First-principles data

Compound	Space group	Case	Theory	Result
Rb2Pd3Te4	Fddd	ε_[100] = +2%, uniaxial	DFT (PBE)	directionally averaged hole effective mass (harmonic mean) 0.756 m_e; ΔE vs. the undeformed cell 0.768 meV atom⁻¹; applied uniaxial stress (σ > 0 for tension) 0.383 GPa
Hf3ZrSe5S3	-	2D slab	DFT (r2SCAN)	directionally averaged hole effective mass (harmonic mean) 0.212 m_e; mixing energy relative to isostructural Hf3ZrS8 and Hf3ZrSe8 sheets 0.494 meV atom⁻¹